Calculated properties

## Cu4Si2TeSe5 [Cm]
PBEsol results
softest optical mode frequency at q = 0 (negative if unstable): 46.91 cm⁻¹

## MnP-type tungsten phosphide [Pnma]
GAM results
softest optical mode frequency at q = 0 (negative if unstable): 146.7 cm⁻¹

## Sc6AlN7 (scandium aluminum nitride) [Immm], +1.6% (001) biaxial strain, out-of-plane dimension fixed
r²SCAN results
softest optical mode frequency at q = 0 (negative if unstable): -170.3 cm⁻¹

## 1T-vanadium disulfide
LDA results
softest optical mode frequency at q = 0 (negative if unstable): 267.8 cm⁻¹

## ordered SnS0.2Se0.8 [C2/m]
PBEsol results
softest optical mode frequency at q = 0 (negative if unstable): 28.22 cm⁻¹

## PdGe (palladium monogermanide) [P213], keeping the NiGe lattice
HSE06 results
softest optical mode frequency at q = 0 (negative if unstable): 81.49 cm⁻¹

## AuAlTe2 (gold aluminum telluride) [I-42d]
r²SCAN results
softest optical mode frequency at q = 0 (negative if unstable): 19.21 cm⁻¹

## Zr2Au3 [P4/nmm]
PBEsol results
softest optical mode frequency at q = 0 (negative if unstable): 44.60 cm⁻¹